tetragonal Hf3Fe4Al [P4/mmm, tetragonal]; r²SCAN; magnetization M 0.00 μB per atom
tetragonal AgGaSe2(103)/tetragonal CuInSe2(103), fit 2; r2SCAN+rVV10; interface separation energy 1.35 J/m2; shortest film–substrate distance 2.40 angstrom
C10H9N3O3 [P-1]; r2SCAN+rVV10; mean atomic volume 8.8 Å³ per atom
tetragonal La2CoBi4 [P-4m2, tetragonal]; r²SCAN; formation enthalpy -0.66 eV per atom
cubic Zr3FeO [Pm-3m, cubic]; LDA (remark: not the ground state); electronic density of states near the Fermi level (within about 0.2 eV) 1.122 states/eV per atom; near-EF spin polarization -27.25 %; maximum atom-resolved spin moment 2.465 μB
L12 Pt3Cd, (001)-plane biaxial strain: +1.6%; r²SCAN; wavenumber of the lowest-lying optical phonon at the Brillouin zone centre (negative if imaginary) 99.05 cm-1
Ag8BrCl [P4/nmm]; r²SCAN; lowest principal plasma energy 0.48 eV; intermediate principal plasma energy normalized to the largest 1; flat-surface absorptance averaged over the solar spectrum 28 %; visible light transmission (VLT) at 10 nm film thickness 65 %; plasmonic quality factor −ε1/ε2 at 633 nm 2.39; R(633 nm) 78 %
zincblende aluminum arsenide, interstitial F diffusion, singly negative; RPA+ on r2SCAN's orbitals (remark: not checked against measurements); energy barrier for migration in three dimensions 1.41 eV
tetragonal GaSnMoO6 [P4_2nm, tetragonal], absolute temperature 300 K; r2SCAN+U; cubic anharmonic force as a percentage of the harmonic force at classical thermal displacements 13; percentage share of four-phonon interactions in the scattering of heat-conducting phonons 4; percentage of κ_lat carried by phonon coherences 4
tetragonal HgBeSe2 [I-42d, tetragonal], Hg-site Co (Co_Hg); r2SCAN with HSE06 band edges; unpaired-spin count for q = 0 3; unpaired-spin count for q = -1 2
tetragonal La2BeGa2O7 [P-42_1m, tetragonal]; r²SCAN; in-plane electron effective mass m*ab 0.51 m₀; electron effective mass along c 0.54 m₀
rhombohedral cadmium phosphite (CdHPO3) [R-3, rhombohedral]; r²SCAN; lattice vibrational free energy at 50 K 110 meV atom⁻¹; lattice vibrational free energy at 100 K 109 meV atom⁻¹; lattice vibrational free energy at 200 K 99 meV atom⁻¹; lattice vibrational free energy at 298 K 83 meV atom⁻¹; lattice vibrational free energy at 600 K 4 meV atom⁻¹; lattice vibrational free energy at 1000 K -149 meV atom⁻¹